Calculated properties

Task: estimate the DFT (r2SCAN) result for ZnPt3Ni (C2/m, No. 12).
Answer: cell volume V 281.8 Å³, number of formula units Z 4 and volume per atom 14.09 Å³

Task: estimate the DFT-PBEsol result for Y4ScInSb6 (Cm, No. 8).
Answer: unit cell volume (Z = 2) 825.4 Å³ and volume per atom 34.39 Å³

Q: What does r2SCAN+rVV10 give for PtOS (P3m1, No. 156)?
A: The conventional cell volume (3 atoms) is 42.48 Å³.

Q: What does MACE-MPA-0 (machine-learned potential) give for ZrWC2 (P3m1, No. 156)?
A: The conventional cell volume (Z = 4) is 224.5 Å³.

Task: estimate the r2SCANh result for TbB4 (P4/mbm, No. 127).
Answer: cell volume 202.8 Å³ and number of atoms in the cell 20

Q: What does DFT (r2SCAN) give for CrCs4S4 (I-42m, No. 121)?
A: The unit-cell volume is 666.9 Å³, the number of formula units Z is 2 and the volume per atom is 37.05 Å³.

Q: What does DFT (r2SCAN) give for In6Pd5Ca3 (Pmmn, No. 59)?
A: The unit cell volume (28 atoms) is 601.4 Å³ and the volume per atom is 21.48 Å³.

Task: estimate the DFT-PBE result for B2 TiOs (Pm-3m).
Answer: unit cell volume (Z = 1) 29.79 Å³

Q: What does DFT (r2SCAN) give for GaHf4C2 (Cmcm, No. 63)?
A: The unit-cell volume (28 atoms) is 440.2 Å³.

Q: What does DFT-PBEsol give for Cu5Ca (F-43m, No. 216)?
A: The volume of the conventional unit cell is 335.9 Å³ and the number of formula units Z is 4.

Q: What does r2SCAN+U+rVV10 give for FeTlLiCl5 (C2/c, No. 15)?
A: The unit-cell volume is 838.4 Å³ and the number of formula units Z is 4.

Q: What does PET-OMAD-S (machine-learned potential) give for Al2PAs (Pmm2)?
A: The cell volume V is 259.6 Å³, the number of formula units Z is 3 and the volume per atom is 21.63 Å³.

Task: estimate the DFT (LDA) result for WTa2CN2 (Amm2, No. 38).
Answer: unit cell volume 132.1 Å³ and number of formula units Z 2

Q: What does SevenNet-0 (machine-learned potential) give for GaMoHf4 (P4/mcc, No. 124)?
A: The conventional cell volume (Z = 2) is 248.1 Å³.

Task: estimate the DFT (r2SCAN) result for WGdB2 (Pnma, No. 62).
Answer: conventional cell volume (16 atoms) 213.3 Å³ and volume per atom 13.33 Å³

Task: estimate the r2SCAN+rVV10 result for Ni3Mo (Pmmm, No. 47).
Answer: unit cell volume (Z = 1) 46.23 Å³ and volume per atom 11.56 Å³